Computed values

alpha-aluminum oxide (R-3c), lanthanum-silicon pair (La_Al–Si_Al)
functional: r2SCAN
lowest energy found relative to the nearest pair (charge +1, 3.85 Å apart): 0.39 eV